Simulation summary

r2SCAN meta-GGA gives Zr₃C₂ in Fddd, orthorhombic a 4d orbital population per Zr atom (occupied states) of 2.8, a 2p orbital population per C atom (occupied states) of 3.3 and a normalized first moment of the occupied C 2p projected density of states about EF of -2.97 eV.
r2SCAN meta-GGA predicts that Ca₂Ag₄Zn₃In in P4̄m2, tetragonal has a 5p orbital population per In atom (occupied states) of 2.9 and a normalized first moment of the occupied In 5p projected density of states about EF of -2.70 eV.
r2SCAN meta-GGA predicts that Cd₂V₂O₇ in C2/m, monoclinic has a 4d orbital population per Cd atom (occupied states) of 9.9, a mean energy of the filled cadmium 4d states measured from the valence band edge of -6.07 eV, a 3d orbital population per V atom (occupied states) of 2.9, a mean energy of the filled vanadium 3d states measured from the valence band edge of -3.16 eV, a 2p orbital population per O atom (occupied states) of 4.9 and a mean energy of the filled oxygen 2p states measured from the valence band edge of -2.16 eV.
r2SCAN meta-GGA gives NaLaSiS4 in P21 a 5d orbital population per La atom (occupied states) of 1.7, a 4f orbital population per La atom (occupied states) of 0.2, a mean energy of the filled lanthanum 4f states measured from the valence band edge of -1.14 eV, a 3p orbital population per Si atom (occupied states) of 2.2, a 3p orbital population per S atom (occupied states) of 4.8 and a mean energy of the filled sulfur 3p states measured from the valence band edge of -1.74 eV.